First-principles data

compound & space group & theory & result & experiment \\
\hline
zirconium manganese arsenide ZrMnAs & P4/nmm & DFT-r2SCAN & density 7.54 g/cm^3; E$_{coh}$ 4.77 eV atom⁻¹; electronic density of states at the Fermi level N(E$_{F}$) 0.537 per eV per atom & - \\
In$_{2}$SiF$_{6}$ & Fm$\bar{3}$m & r²SCAN+rVV10 & density 4.26 g/cm^3; formation energy with respect to competing phases 27 meV atom⁻¹; E$_{coh}$ 4.47 eV atom⁻¹ & - \\
AgSn$_{4}$Te$_{4}$I & P3m1 & r²SCAN+rVV10 & density 6.22 g/cm^3; E$_{coh}$ 3.11 eV atom⁻¹ & - \\
rock-salt BeO & - & DFT-PBEsol & density 3.523 g/cm^3; mean nearest-neighbour (NN) spacing 1.806 Å; cell length a 3.613 Å; shortest interatomic distance involving Be 1.806 Å & BeO (P63mc): density = 3 g/cm³ (fiber) \\
cesium gold oxide Cs$_{4}$Au$_{2}$O & I$\bar{4}$2m & r²SCAN+rVV10 & density 5.90 g/cm^3; formation energy with respect to competing phases 90 meV atom⁻¹; E$_{coh}$ 2.57 eV atom⁻¹ & - \\
Mn$_{3}$SiO$_{8}$ & P2 & r²SCAN+U & density 5.08 g/cm^3; formation energy with respect to competing phases 72 meV atom⁻¹ & - \\
NaLu$_{4}$O$_{4}$I$_{5}$ & Pm & DFT-PBE & density 5.63 g/cm^3; formation energy with respect to competing phases 45 meV atom⁻¹; E$_{coh}$ 5.01 eV atom⁻¹ & - \\
potassium cobalt oxide KCoO$_{2}$ & P4/nmm & r²SCAN+U & density 3.78 g/cm^3; formation energy with respect to competing phases -32 meV atom⁻¹ & density = 3.65 g/cm³ (tetragonal, powder, directly measured, not X-ray density) \\
Li8Ni19O27 & R3m & r²SCAN+U & density 5.63 g/cm^3; formation energy with respect to competing phases 72 meV atom⁻¹; electronic density of states at the Fermi level N(E$_{F}$) 0.32 per eV per atom & - \\
NiAs-type TiTe & - & DFT-r2SCAN & density 6.82 g/cm^3; formation energy with respect to competing phases 132 meV atom⁻¹; E$_{coh}$ 4.16 eV atom⁻¹; electronic density of states at the Fermi level N(E$_{F}$) 0.75 per eV per atom & - \\
potassium magnesium iodide KMgI$_{3}$ & R$\bar{3}$c & r²SCAN+rVV10 & density 3.99 g/cm^3; E$_{coh}$ 2.77 eV atom⁻¹ & - \\
Hg$_{3}$Te$_{2}$Se & C2 & r²SCAN+rVV10 & density 8.80 g/cm^3; formation energy with respect to competing phases 13 meV atom⁻¹; E$_{coh}$ 1.84 eV atom⁻¹ & - \\
YPt2TlP2 & P-3m1 & DFT-r2SCAN & density 9.87 g/cm^3; formation energy with respect to competing phases 119 meV atom⁻¹; E$_{coh}$ 4.94 eV atom⁻¹; electronic density of states at the Fermi level N(E$_{F}$) 0.37 per eV per atom & - \\
K2NbCl4F2 & C2/m & r²SCAN+rVV10 & density 2.78 g/cm^3; formation energy with respect to competing phases -6 meV atom⁻¹; E$_{coh}$ 4.17 eV atom⁻¹ & - \\
Zr$_{2}$AgIn intermetallic & I4/mmm & optB86b-vdW & density 8.20 g/cm^3; formation energy with respect to competing phases 36 meV atom⁻¹; electronic density of states at the Fermi level N(E$_{F}$) 1.08 per eV per atom & - \\
VO$_{2}$(ClO$_{2}$) & P1 & r²SCAN+rVV10 & density 3.17 g/cm^3; formation energy with respect to competing phases 169 meV atom⁻¹; E$_{coh}$ 4.28 eV atom⁻¹ & - \\